Calculated properties

| Formula | Space group | System | Theory | Remark | Calculated band gap [eV] | observed |
|---|---|---|---|---|---|---|
| SnErLi | P6_3mc, #186 | - | HSE06 | 4f levels left out | 0.0 | - |
| Ti3S2Te4 | P3m1 | at 2 GPa | HISS | - | 0.0 | - |
| TaB4 | P63/mmc | - | HSE06 | - | 0.0 | - |
| CeBaN2 | P6_3/mmc, #194 | - | HSE06 | - | 1.5 | - |
| Sr6SSe3Te2 | C2/m, #12 | - | GW (G0W0@HSE06) | - | 3.2 | - |
| Ga3SiCN3 | Pm, #6 | - | r²SCAN | - | 3.0 | - |
| C6H12N2O3 | P-1, #2 | - | HSE06 | - | 6.1 | - |
| chalcopyrite GaCuTe2 | - | spin polarization neglected | HSE06+D3 | - | 1.6 | GaCuTe2 (chalcopyrite, I-42d): band gap = 1.2 eV (300 K) |